Q: What does DFT (r2SCAN) give for Cd₃N in P6̄m2?
A: The wavenumber of the lowest-lying optical phonon at the Brillouin zone centre (negative if imaginary) is 40.95 cm-1.

Task: estimate the DFT (r2SCAN) result for a substitutionally disordered alloy of LaPd₁.₅Cu₀.₅Si₂ in I4/mmm.
Answer: ΔH_mix -2.5 meV/atom, ΔH_mix/[x(1 − x)] -0.034 eV per shared site, ρ_calc 7.13 g/cc and deviation from Vegard's law, (V − V_Vegard)/V_Vegard 0.2 %

Task: estimate the DFT (r2SCAN) result for K₂SnTeO₆ in R3.
Answer: principal EFG component V_zz at the Sn site 4.37 ×10²¹ V/m², asymmetry parameter η of the Sn EFG tensor 0.00, principal EFG component V_zz at the Te site 1.09 ×10²¹ V/m² and asymmetry parameter η of the Te EFG tensor 0.00

Q: What does HSEsol give for hcp Al in P63/mmc (remark: doubtful: it includes the strain energy of another functional's geometry)?
A: The E − E_fcc is 40.76 meV/atom.

Q: What does DFT (r2SCAN) give for beryllium diphosphide in P4₁2₁2 (T = 300 K)?
A: The 50% thermal conductivity accumulation frequency at 100 nm grain size is 131 cm-1 and the 90% thermal conductivity accumulation frequency at 100 nm grain size is 217 cm-1.

Q: What does DFT (r2SCAN) give for Hf₈Zr₃ in R3̄m?
A: The electronic DOS at the Fermi energy is 1.37 per eV per atom.

Q: What does r²SCAN+U+rVV10 give for CsK₂TiBr₆ in P1?
A: The μ_0M_s is 0.031 T.

Q: What does DFT (r2SCAN) give for Co₅Ni₇ in Cmmm?
A: The Co-3d N(E_F) per eV per Co atom is 0.76 and the Ni-3d N(E_F) per eV per Ni atom is 0.67.

Task: estimate the r²SCAN + SOC result for C12H14AgF6N6Sb in C2/c.
Answer: E_g (r2SCAN+SOC) 2.25 eV

Task: estimate the DFT (r2SCAN) result for BaPt₄Mg in F4̄3m.
Answer: ρ_calc 13.47 g/cc, ⟨d_NN⟩ 2.883 Å, lattice constant a 7.745 Å and average of the 16 shortest interatomic distances from the Mg site 3.245 Å

Task: estimate the r²SCAN+rVV10 result for NbWS₅ in P2₁/m.
Answer: ρ_calc 5.396 g/cc, ⟨d_NN⟩ 2.333 Å, lattice constant a 9.015 Å, b 3.306 Å, lattice parameter c 9.807 Å and β (conventional cell) 113.0 °

Q: What does DFT (r2SCAN) give for a neutral Ni vacancy in NiGaSn in F-43m (24-atom cell)?
A: The DOS near E_F (about ±0.4 eV) is 0.354 states/eV per atom.

Task: estimate the r²SCAN+rVV10, against HSE06's band edges result for Cl at an interstitial site (Clᵢ) in MgHg₂Cd₂Te₅ in I4̄m2.
Answer: defect donor level below the conduction band edge 0.64 eV, acceptor level above the VBM 0.41 eV and energy separation between the deepest defect level and the nearest band edge 0.41 eV

Task: estimate the r²SCAN+rVV10 shifted to the HSE06 gap result for Eu(NO₃)₃ in P2₁/c.
Answer: RI at 589 nm (along b) 1.71, principal refractive index at 589 nm (axis inclined 38° to c) 1.75 and index of refraction at 41° to the a-axis for a wavelength of 589 nm 1.91

Q: What does DFT (r2SCAN) give for BaSrPtAu in P3m1?
A: The closest Pt–Au contact distance is 2.72 Å, the closest Sr–Pt contact distance is 3.19 Å and the closest Ba–Pt contact distance is 3.21 Å.

Task: estimate the DFT (r2SCAN) result for thortveitite-type indium disilicate (uniaxially strained by -1.6% along [001]) (remark: doubtful).
Answer: harmonic mean of the directional hole effective masses 2.220 m₀